Simulation summary

Compound	Space group	System	Method	Remark	Result
tungsten dichloride dioxide	Pmc2$_{1}$, No. 26	n-type carriers	HSE06 with spin–orbit coupling	-	S (300 K, doping 1e+18 cm⁻³) -527 μV/K; S (300 K, doping 1e+19 cm⁻³) -329 μV/K; S (300 K, doping 1e+20 cm⁻³) -136 μV/K; S (300 K, doping 1e+21 cm⁻³) -18 μV/K
CaLu$_{2}$O$_{4}$	Fd$\bar{3}$m, No. 227	n-type carriers	r²SCAN with spin–orbit coupling	-	S (300 K, doping 1e+18 cm⁻³) -380 μV/K; S (300 K, doping 1e+19 cm⁻³) -192 μV/K; S (300 K, doping 1e+20 cm⁻³) -58 μV/K
Mg$_{8}$ZnN$_{6}$	P6$_{3}$/mcm, No. 193	p-type carriers	r²SCAN with spin–orbit coupling	-	S (300 K, doping 1e+18 cm⁻³) 693 μV/K; S (300 K, doping 1e+19 cm⁻³) 495 μV/K; S (300 K, doping 1e+20 cm⁻³) 297 μV/K; S (300 K, doping 1e+21 cm⁻³) 106 μV/K
Mg$_{6}$Bi$_{2}$AsN	Fm$\bar{3}$m, No. 225	n-type carriers	r²SCAN with spin–orbit coupling	The undoped crystal's own electrons and holes change the coefficient by 10 μV/K or more up to 10¹⁸ per cm³ at 900 K, and the second set's often at heavier doping and lower temperature too. Those values hang on the gap, and on giving electrons and holes the same relaxation time. r2SCAN usually makes a gap too narrow. HSE06 gives these bands a gap of 0.39 eV	S (300 K, doping 1e+18 cm⁻³) -114 μV/K; S (300 K, doping 1e+19 cm⁻³) -49 μV/K; S (300 K, doping 1e+20 cm⁻³) -85 μV/K
Ca$_{2}$Zr$_{7}$O$_{16}$	R$\bar{3}$, No. 148	p-type carriers	HSE06 with spin–orbit coupling	-	S (300 K, doping 1e+18 cm⁻³) 662 μV/K; S (300 K, doping 1e+19 cm⁻³) 464 μV/K; S (300 K, doping 1e+20 cm⁻³) 267 μV/K; S (300 K, doping 1e+21 cm⁻³) 79 μV/K
InGa$_{2}$As$_{3}$	Cc, No. 9	n-type carriers	HSE06 with spin–orbit coupling	-	S (300 K, doping 1e+18 cm⁻³) -138 μV/K; S (300 K, doping 1e+19 cm⁻³) -41 μV/K
chalcopyrite zinc germanium nitride	-	n-type carriers	r²SCAN with spin–orbit coupling	-	S (300 K, doping 1e+18 cm⁻³) -282 μV/K; S (300 K, doping 1e+19 cm⁻³) -113 μV/K; S (300 K, doping 1e+20 cm⁻³) -30 μV/K
ScAl7N8	Cm	electrons	HSE06 with spin–orbit coupling	-	S (300 K, doping 1e+18 cm⁻³) -340 μV/K; S (300 K, doping 1e+19 cm⁻³) -158 μV/K; S (300 K, doping 1e+20 cm⁻³) -43 μV/K
Ba4Bi2O	P21/m	electrons	r²SCAN with spin–orbit coupling	The undoped crystal's own electrons and holes change the coefficient by 10 μV/K or more up to 10¹⁹ per cm³ at 900 K, and the second set's often at heavier doping and lower temperature too. Those values hang on the gap, and on giving electrons and holes the same relaxation time. r2SCAN usually makes a gap too narrow. HSE06 gives these bands a gap of 0.61 eV	S (300 K, doping 1e+18 cm⁻³) -355 μV/K; S (300 K, doping 1e+19 cm⁻³) -192 μV/K; S (300 K, doping 1e+20 cm⁻³) -92 μV/K
tetragonal CsPb$_{2}$Cl$_{5}$	-	n-type carriers	r²SCAN with spin–orbit coupling	-	S (300 K, doping 1e+18 cm⁻³) -552 μV/K; S (300 K, doping 1e+19 cm⁻³) -354 μV/K; S (300 K, doping 1e+20 cm⁻³) -164 μV/K; S (300 K, doping 1e+21 cm⁻³) -63 μV/K
high-temperature barium metasilicate	-	n-type carriers	HSE06 with spin–orbit coupling	-	S (300 K, doping 1e+18 cm⁻³) -386 μV/K; S (300 K, doping 1e+19 cm⁻³) -197 μV/K; S (300 K, doping 1e+20 cm⁻³) -60 μV/K
Ag$_{3}$Ga$_{3}$SiSe$_{8}$	P$\bar{4}$, No. 81	n-type carriers	r²SCAN with spin–orbit coupling	-	S (300 K, doping 1e+18 cm⁻³) -264 μV/K; S (300 K, doping 1e+19 cm⁻³) -101 μV/K; S (300 K, doping 1e+20 cm⁻³) -27 μV/K